Simulation summary

Mo$_9$W$_2$ (C2/m) was studied in DFT (PBEsol), where its unit cell volume equals 337.8 Å³ and its number of atoms in the cell equals 22.
Within DFT (PBEsol), TcCo2Pt (Cmcm) is found to have a unit cell volume (16 atoms) of 196.5 Å³.
2D layered perovskite cesium antimony iodide was studied in vdW-DF3-opt2, where its unit cell volume (14 atoms) equals 624.1 Å³.
PbFr$_2$F$_8$ (C2/m) was studied in r2SCAN meta-GGA, where its unit cell volume equals 655.4 Å³ and its number of formula units Z equals 2.
Within GFN1-xTB (tight binding), Si7C3 (Imm2) is found to have a unit cell volume of 308.6 Å³ and a number of atoms in the cell of 20.
Within r2SCAN meta-GGA, W$_7$Ti (P4/mmm) is found to have a unit cell volume (Z = 1) of 126.6 Å³ and a volume per atom of 15.83 Å³.
Within r2SCAN meta-GGA, Cu4Zn8Sn (I4/mmm) is found to have a unit cell volume (Z = 2) of 373.6 Å³.
Within LDA+SOC, AlIn$_3$As$_4$ (R3m) is found to have a unit cell volume (hexagonal axes) of 624.2 Å³ and a number of formula units Z of 3.
orthorhombic-I zirconia (Pbca) was studied in DFT-LDA, where its unit cell volume (24 atoms) equals 261.1 Å³.
Within MACE-MPA-0 (machine-learned potential), GaCuAsBr (I2$_1$2$_1$2$_1$) is found to have a unit cell volume (Z = 4) of 396.5 Å³.
Within MACE-MPA-0 (machine-learned potential), Y$_2$SiS (I4$_1$/amd) is found to have a unit cell volume (Z = 4) of 372.6 Å³.
Sn$_2$RbBr$_5$ (I4/mcm) was studied in PBE0, where its unit cell volume equals 1115 Å³ and its number of formula units Z equals 4.